First-principles data

With PET-OMAD-S (machine-learned potential), we obtain for orthorhombic WGeSi (Fmm2, orthorhombic) a unit cell volume of 509.1 Å³ and a number of atoms in the cell of 36.
Calculations on trigonal ordered Cd0.5Zn0.5S (P3m1, trigonal) with PET-MAD-S 1.6 (machine-learned potential) yield a unit cell volume of 89.50 Å³ and a number of atoms in the cell of 4.
Calculations on orthorhombic HgZn3Se3Te (Imm2, orthorhombic) with HSE06 yield a unit cell volume of 833.3 Å³, a number of formula units Z of 4 and a volume per atom of 26.04 Å³.
With PET-MAD-S 1.6 (machine-learned potential), we obtain for cubic ordered CdTe0.25S0.75 (P-43m, cubic) a unit cell volume (8 atoms) of 221.0 Å³ and a volume per atom of 27.63 Å³.
With PET-OMat-S (machine-learned potential), we obtain for tetragonal Cu2AgTaSe4 (P-42m, tetragonal) a unit cell volume (Z = 1) of 204.5 Å³.
Calculations on hexagonal EuRh3B2 (P6/mmm, hexagonal) with r2SCAN yield a unit cell volume (6 atoms) of 79.80 Å³.
With r2SCAN, we obtain for cubic MgNi2As (Fm-3m, cubic) a unit cell volume of 203.2 Å³ and a number of formula units Z of 4.
Calculations on orthorhombic TaNb2Mn (Immm, orthorhombic) with MACE-MPA-0 (machine-learned potential) yield a unit cell volume of 130.3 Å³ and a number of formula units Z of 2.